First-principles data

Q: What does DFT-LDA give for rock-salt PbS?
A: The unit cell volume is 199.2 Å³ and the number of atoms in the cell is 8.

Q: What does GGA-PBEsol give for the vanadium niobium oxide VNbO4 (P-42_1m, #113)?
A: The unit cell volume is 129.0 Å³ and the number of atoms in the cell is 12.

Task: estimate the PET-OMat-S (machine-learned potential) result for Mn4CoAl5 intermetallic (P4/mmm, #123).
Answer: unit cell volume (Z = 1) 129.3 Å³

Q: What does GGA-PBEsol give for Ir4Pt4Cu5Ni intermetallic (P1, #1)?
A: The unit cell volume (Z = 1) is 185.9 Å³ and the volume per atom is 13.28 Å³.

Q: What does DFT-LDA give for WMoPtAl (F-43m)?
A: The unit cell volume (Z = 4) is 236.1 Å³.

Task: estimate the DFT-LDA result for the indium gallium antimonide In4GaSb5 (Cm, #8).
Answer: unit cell volume (20 atoms) 655.4 Å³ and volume per atom 32.77 Å³

Q: What does PET-OMAD-S (machine-learned potential) give for the calcium tantalum oxide CaTa2O6 (P-31m, #162)?
A: The unit cell volume is 118.5 Å³, the number of formula units Z is 1 and the volume per atom is 13.17 Å³.

Task: estimate the GGA-PBE result for the platinum cobalt vanadium silicide Pt2CoVSi4 (Pm, #6).
Answer: unit cell volume (8 atoms) 113.8 Å³ and volume per atom 14.22 Å³

Task: estimate the PBE+D3(BJ) result for the tantalum tungsten sulfide Ta2WS6 (Cm, #8).
Answer: unit cell volume (18 atoms) 326.5 Å³

Q: What does rev-vdW-DF2 give for the magnesium telluride MgTe (P-3m1, #164)?
A: The unit cell volume is 133.3 Å³ and the number of atoms in the cell is 4.

Q: What does MACE-MPA-0 (machine-learned potential) give for NbMoN2 (P3m1)?
A: The unit cell volume is 50.16 Å³ and the number of atoms in the cell is 4.

Task: estimate the r2SCAN meta-GGA result for CsVAs2O7 (C2, #5).
Answer: unit cell volume (22 atoms) 409.5 Å³

Q: What does r²SCAN+U give for the lanthanum nickel cobalt oxide La2NiCoO6 (P2_1/c, #14)?
A: The unit cell volume is 229.6 Å³, the number of atoms in the cell is 20 and the volume per atom is 11.48 Å³.

Q: What does LAK give for TiRh2Pd (P4/mmm)?
A: The unit cell volume (Z = 1) is 59.79 Å³.

Task: estimate the r2SCAN meta-GGA result for PbLa2F2 (P-3m1).
Answer: unit cell volume (Z = 1) 125.1 Å³

Task: estimate the Stillinger-Weber (force field) result for CdZn3TeSe3 (Pm).
Answer: unit cell volume 203.0 Å³ and number of formula units Z 1